Calculated properties

We ran SevenNet-0 (machine-learned potential) on CoRbSe₂ in C2/c and found that its unit cell volume is 486.5 Å³ and its number of formula units Z is 4.